DFT results

r2SCAN gives Mg5Au2Ga5 (C2/m) a colour parameter L* of 87, a CIELAB a* (+ red, − green) of 0.00, a b* (CIELAB color) of -1 and a C*ab of 1.